DFT results

With PBE, we obtain for SrPSe3 [P21/c] a conventional cell volume of 557.2 Å³ and a number of formula units Z of 4.
Calculations on ZrSnS₂Se₂ [No. 6] with PBE+D3(BJ) yield a cell volume V of 142.8 Å³ and a number of formula units Z of 1.
Calculations on BeCu2GeTeSe3 [P1] with PET-OMat-S (machine-learned potential) yield a volume of the unit cell of 176.7 Å³, a number of atoms in the cell of 8 and a volume per atom of 22.08 Å³.
Calculations on MgNbF₆ [No. 225] with r²SCAN yield a unit cell volume of 496.6 Å³, a number of atoms in the cell of 32 and a volume per atom of 15.52 Å³.
With r²SCAN, we obtain for Sr₃SnSe [No. 221] a cell volume V of 194.3 Å³ and a number of formula units Z of 1.
Calculations on MnNp₂N₃ [No. 71] with r²SCAN yield a unit cell volume of 157.0 Å³ and a number of atoms in the cell of 12.
Calculations on oP10-iron tetraboride with HSE06 yield a cell volume V (10 atoms) of 70.06 Å³ and a volume per atom of 7.006 Å³.
Calculations on Nb₃Ni₅Sb₅ [No. 5] with r²SCAN yield a cell volume of 508.8 Å³, a number of atoms in the cell of 26 and a volume per atom of 19.57 Å³.